DFT results

HSE06 run on monoclinic Ag2SeO3 (P21/c), O self-interstitial (remark: further charges may be stable) finished: transition level (0/−2) above E_v = 2.72 eV, transition level (0/−2) below E_c = 0.63 eV
r2SCAN with HSE06 band edges run on hexagonal Ga2AuCuO4 (P-6m2), antisite Ga on the Cu sublattice (remark: further charges may be stable) finished: double donor level (+2/+1) above E_v = 0.14 eV, double donor level (+2/+1) below E_c = 1.35 eV, donor level (+1/0) above E_v = 0.72 eV, donor level (+1/0) below E_c = 0.77 eV
HSE06 run on orthorhombic ZnCdS2 (Pna21), Cd self-interstitial (remark: further charges may be stable) finished: double donor level (+2/+1) above E_v = 2.15 eV, double donor level (+2/+1) below E_c = 0.54 eV, donor level (+1/0) above E_v = 2.39 eV, donor level (+1/0) below E_c = 0.29 eV
HSE06 run on monoclinic HfO2, pair made of a La atom occupying a Hf lattice site and an O vacancy defect finished: double acceptor level (−1/−2) above E_v = 5.49 eV, double acceptor level (−1/−2) below E_c = 0.19 eV